Simulation summary

According to r²SCAN+U, murdochite-type Ni$_{6}$MnO$_{8}$ has a volume of the unit cell (60 atoms) of 579.0 Å³ and a volume per atom of 9.650 Å³.
According to Hartree-Fock, LiFeHf2O6 (space group R3) has a volume of the unit cell (hexagonal axes) of 351.6 Å³ and a number of formula units Z of 3.
According to MACE-MPA-0 (machine-learned potential), CdMnTe2 (space group R3m) (remark: not the ground state) has a volume of the unit cell (hexagonal axes) of 419.1 Å³, a number of formula units Z of 3 and a volume per atom of 34.92 Å³.
At the r²SCAN+rVV10 level, Zr5Ge3 (space group P63/mcm) shows a volume of the unit cell of 315.2 Å³, a number of formula units Z of 2 and a volume per atom of 19.70 Å³.
According to r²SCAN+rVV10, LaZn3In (space group I4mm) has a volume of the unit cell of 208.8 Å³ and a number of formula units Z of 2.
At the DFT-r2SCAN level, Sc2MnFeNi8 (space group P-4m2) shows a volume of the unit cell (12 atoms) of 150.5 Å³.
According to DFT-r2SCAN, Heusler Pd$_{2}$HfSn has a volume of the unit cell of 281.8 Å³ and a number of formula units Z of 4.
At the MEAM (force field) level, D03 triiron aluminide shows a volume of the unit cell (16 atoms) of 190.9 Å³ and a volume per atom of 11.93 Å³.
According to vdW-DF2, europium manganite (space group Pnma) has a volume of the unit cell of 241.8 Å³ and a number of atoms in the cell of 20.
According to DFT-r2SCAN, Y$_{2}$CoGa$_{8}$ (space group P4/mmm) has a volume of the unit cell (11 atoms) of 195.0 Å³.
At the r²SCAN+rVV10 level, ZnSi$_{2}$Bi$_{2}$ (space group R$\bar{3}$m) shows a volume of the unit cell (hexagonal axes) of 378.9 Å³ and a number of formula units Z of 3.
According to r²SCAN+U, Rb$_{4}$CrO(CO$_{3}$)$_{2}$(HCO$_{3}$) (space group Pm) has a volume of the unit cell (19 atoms) of 282.9 Å³.
According to rev-vdW-DF2, boron phosphide (space group P6$_{3}$/mmc) has a volume of the unit cell (Z = 2) of 63.71 Å³.
According to DFT-PBE, thorium diarsenide (space group P4/nmm) has a volume of the unit cell (Z = 2) of 145.4 Å³.
At the DFT-r2SCAN level, SrLaAlO4 (space group P42/nmc) shows a volume of the unit cell of 712.9 Å³ and a number of atoms in the cell of 56.
At the DFT-HSE06 level, CsCl$_{3}$ (space group R$\bar{3}$m) shows a volume of the unit cell (hexagonal axes) of 604.1 Å³, a number of formula units Z of 3 and a volume per atom of 50.34 Å³.
At the DFT-PBE level, hafnium germanate (space group P$\bar{4}$m2) shows a volume of the unit cell of 65.14 Å³ and a number of atoms in the cell of 6.
According to DFT-PBEsol, potassium dithioferrate (space group C2/c) has a volume of the unit cell of 364.9 Å³ and a number of formula units Z of 4.
According to vdW-DF-C09, KLi2AuO2 (space group I4mm) has a volume of the unit cell of 172.7 Å³, a number of atoms in the cell of 12 and a volume per atom of 14.40 Å³.
According to rev-vdW-DF2, SnGe2O3 (space group P21/m) has a volume of the unit cell of 189.1 Å³ and a number of formula units Z of 2.
At the DFT-PBEsol level, CdInPS (space group R3m) shows a volume of the unit cell (hexagonal axes) of 301.6 Å³, a number of atoms in the cell of 12 and a volume per atom of 25.13 Å³.
At the r²SCAN+rVV10 level, TlBeCl3 (space group C2/m) shows a volume of the unit cell (20 atoms) of 480.0 Å³.
According to DFT-PBEsol, B6N2P2SbAs (space group P1) has a volume of the unit cell of 141.1 Å³ and a number of formula units Z of 1.
At the PET-OMat-S (machine-learned potential) level, V$_{4}$CrIr$_{5}$ (space group P4/mmm) shows a volume of the unit cell of 137.6 Å³ and a number of formula units Z of 1.